DFT results

When BaPt$_3$Ge$_2$ (C2/m) is calculated with r2SCAN meta-GGA, the Ba 5d partial density of states at the Fermi level per eV per Ba atom is 0.30, the Pt 5d partial density of states at the Fermi level per eV per Pt atom is 0.34, the Ge 4s partial density of states at the Fermi level per eV per Ge atom is 0.040 and the Ge 4p partial density of states at the Fermi level per eV per Ge atom is 0.38.
We ran r2SCAN meta-GGA on Ca3Rh(CN)3 (P63/m) and found that its vibrational contribution to the free energy at 50 K is 80 meV/atom, its vibrational contribution to the free energy at 100 K is 78 meV/atom, its vibrational contribution to the free energy at 200 K is 67 meV/atom, its vibrational contribution to the free energy at 298 K is 48 meV/atom, its vibrational contribution to the free energy at 600 K is -46 meV/atom and its vibrational contribution to the free energy at 1000 K is -223 meV/atom.
When MnNiIrPt (Pmmm) (on the lattice of VNiIrPt) is calculated with GGA-PBEsol (remark: without LO-TO splitting), the maximum zone-center phonon frequency (no LO-TO splitting) is 246 cm-1.
When NaPuO3 (Pnma) is calculated with HSE06 hybrid DFT, the calculated bandgap is 1.94 eV.